DFT results

1. Fm-3m Al(100) on I-4 ZnIn2Te4(100): r2SCAN+rVV10 (remark: this method failed a lab check: work of separation) work per unit area to separate the interface into two free surfaces 0.469 J/m^2